At the r2SCAN meta-GGA level, Sr₂Nb₂O₅N (#123) shows a plasma frequency of 3.71 eV, a rms Fermi velocity of 5.99 ×10⁵ m/s, a resistivity times mean free path of 21.4 ×10⁻¹⁶ Ω m², a lowest plasma frequency of 3.64 eV, a highest plasma frequency of 3.74 eV and a resistivity times mean free path along best axis of 21.3 ×10⁻¹⁶ Ω m².